Task: estimate the SevenNet-l3i5 (machine-learned potential) result for CaPbSeO6 (P312).
Answer: K0 89 GPa

Task: estimate the r²SCAN result for K2HgSi4O10 (P-1).
Answer: energy above the convex hull 0.0 meV per atom, atomisation energy per atom 5.48 eV/atom, ρ 3.59 g/cm^3 and ΔHf (incl. SOC) -2.578 eV/atom

Q: What does r²SCAN give for Ba4Y2Cu6O13 (Fmmm)?
A: The nearest-neighbour bond length d(Cu–O) is 1.81 Å, the nearest-neighbour bond length d(Y–O) is 2.37 Å and the nearest-neighbour bond length d(Ba–O) is 2.70 Å.

Q: What does r²SCAN give for Li2EuSiO4 (P3121)?
A: The n-type DOS effective mass is 0.41 mₑ, the Nc at 300 K is 6.6e+18 cm⁻³, the energy difference from the first conduction band to the next with the same spin is 0.39 eV, the energy of the opposite-spin conduction band minimum above the CBM is 0.41 eV, the valence-band density-of-states effective mass is 43 mₑ and the NV (300 K) is 7.1e+21 cm⁻³.